First-principles data

When Cu1 Zn4 (I4/m, tetragonal) is calculated with r2SCAN meta-GGA, the reflectance (450 nm) is 80 %, the reflectance (550 nm) is 80 %, the reflectance (633 nm) is 79 % and the reflectance (650 nm) is 80 %.
When Ge1 Sc1 Se1 Y1 (R3m, rhombohedral) is calculated with r2SCAN meta-GGA, the reflectance (450 nm) is 36 %, the reflectance (550 nm) is 36 %, the reflectance (633 nm) is 41 % and the reflectance (650 nm) is 42 %.
We ran r2SCAN meta-GGA on Au1 P2 Pd7 (I4/mmm, tetragonal) and found that its reflectance (450 nm) is 50 %, its reflectance (550 nm) is 47 %, its reflectance (633 nm) is 55 % and its reflectance (650 nm) is 56 %.
When SrRuO3 (R-3c) is calculated with r2SCAN meta-GGA, the reflectance (450 nm) is 22 %, the reflectance (550 nm) is 16 %, the reflectance (633 nm) is 19 % and the reflectance (650 nm) is 20 %.